Calculated properties

Q: What does PBEsol give for tetragonal IrRhO4 in P-421m, no. 113?
A: The unit-cell volume is 124.6 Å³ and the number of atoms in the cell is 12.

Task: estimate the r²SCAN result for monoclinic AmCuS2 in P21/c, no. 14.
Answer: unit-cell volume 310.9 Å³ and number of formula units Z 4

Task: estimate the r2SCAN+rVV10 result for monoclinic Pu2MnK3Se6 in C2/m, no. 12.
Answer: unit-cell volume 675.8 Å³ and number of formula units Z 2

Task: estimate the HSE06 result for MgHg2Zn3Te6 in P3m1.
Answer: unit-cell volume 382.4 Å³ and number of formula units Z 1

Task: estimate the WC result for orthorhombic Nb5HfN6 in Cmmm, no. 65.
Answer: unit-cell volume (Z = 2) 259.3 Å³

Q: What does EAM (force field) give for monoclinic PtCo3Fe in P21/m, no. 11?
A: The unit-cell volume is 117.2 Å³ and the number of atoms in the cell is 10.

Q: What does PBEsol give for monoclinic Pb6S5Se in C2/m, no. 12?
A: The unit-cell volume (24 atoms) is 627.8 Å³.

Q: What does r²SCAN give for triclinic Y2Ca7O10 in P-1, no. 2?
A: The unit-cell volume is 274.9 Å³ and the number of atoms in the cell is 19.

Task: estimate the rVV10 result for Zr3Se4Te2 in P3m1.
Answer: unit-cell volume (9 atoms) 250.4 Å³ and volume per atom 27.83 Å³

Task: estimate the MACE-MPA-0 (machine-learned potential) result for calcite-type aluminum orthoborate.
Answer: unit-cell volume (hexagonal axes, Z = 6) 247.5 Å³

Task: estimate the PBEsol result for rhombohedral Ni3Ba in R-3m, no. 166.
Answer: unit-cell volume (hexagonal axes, 12 atoms) 224.1 Å³

Q: What does PBEsol give for rhombohedral Ni2KIO6 in R3, no. 146 (remark: not the ground state; doubtful: the run may have ended in a false, metastable or unconverged electronic or spin state)?
A: The unit-cell volume (hexagonal axes, 30 atoms) is 356.7 Å³ and the volume per atom is 11.89 Å³.

Q: What does r²SCAN give for tetragonal LiCsP2O6 in I-42m, no. 121?
A: The unit-cell volume is 660.0 Å³, the number of formula units Z is 4 and the volume per atom is 16.50 Å³.

Task: estimate the MS2 result for B2 AlPd.
Answer: unit-cell volume (2 atoms) 28.28 Å³

Task: estimate the r²SCAN result for orthorhombic calcium peroxide in Pna21, no. 33.
Answer: unit-cell volume (Z = 4) 148.8 Å³

Q: What does r²SCAN give for cubic InMn3C in Pm-3m, no. 221?
A: The unit-cell volume (5 atoms) is 68.30 Å³ and the volume per atom is 13.66 Å³.

Q: What does PBEsol give for tetragonal TaBiPb2O6 in P4/mmm, no. 123?
A: The unit-cell volume is 152.7 Å³ and the number of atoms in the cell is 10.

Task: estimate the HSE06+D3 result for monoclinic MnWO7Se in P21/c, no. 14.
Answer: unit-cell volume (40 atoms) 509.2 Å³ and volume per atom 12.73 Å³

Q: What does r²SCAN give for Rh3InPbS2 in R-3m?
A: The unit-cell volume (hexagonal axes, Z = 3) is 385.8 Å³.

Task: estimate the r2SCANh result for tetragonal YLiBr2Cl2 in I-4, no. 82.
Answer: unit-cell volume 596.4 Å³ and number of atoms in the cell 24

Task: estimate the PBEsol result for tetragonal LiInO in P4/mmm, no. 123.
Answer: unit-cell volume (Z = 1) 39.67 Å³

Task: estimate the r²SCAN result for rhombohedral MnMgLa2O6 in R-3, no. 148.
Answer: unit-cell volume (hexagonal axes) 349.2 Å³ and number of formula units Z 3

Task: estimate the PET-OMAD-S+D3(BJ) (machine-learned potential) result for Sc2Au2O3Se3 in C2.
Answer: unit-cell volume (Z = 2) 334.8 Å³

Task: estimate the BLYP result for gamma′-Co3Ta.
Answer: unit-cell volume (4 atoms) 50.03 Å³

Task: estimate the r²SCAN result for Y2Ir2O7 in Fd-3m.
Answer: unit-cell volume 1050 Å³, number of formula units Z 8 and volume per atom 11.93 Å³

Task: estimate the r²SCAN result for ZnPt(CN)4 in P4/nmm.
Answer: unit-cell volume (20 atoms) 358.4 Å³

Task: estimate the HSE06 result for rhombohedral RhCuNa2Cl6 in R3, no. 146.
Answer: unit-cell volume (hexagonal axes, Z = 3) 712.8 Å³

Q: What does rev-vdW-DF2 give for orthorhombic LiSi2N3 in Cmc21, no. 36?
A: The unit-cell volume (Z = 4) is 235.0 Å³.

Task: estimate the SevenNet-l3i5 (machine-learned potential) result for tetragonal MoZrSe8 in P422, no. 89.
Answer: unit-cell volume (10 atoms) 239.1 Å³

Task: estimate the revTPSS result for hexagonal BeHgP in P63/mmc, no. 194.
Answer: unit-cell volume 103.8 Å³, number of formula units Z 2 and volume per atom 17.30 Å³

Q: What does r²SCAN give for Ba3Sr2Mg in Cmmm?
A: The unit-cell volume is 1315 Å³, the number of atoms in the cell is 24 and the volume per atom is 54.79 Å³.

Task: estimate the PBEsol result for trigonal Sn9Si7 in P3m1, no. 156.
Answer: unit-cell volume 443.1 Å³ and number of formula units Z 1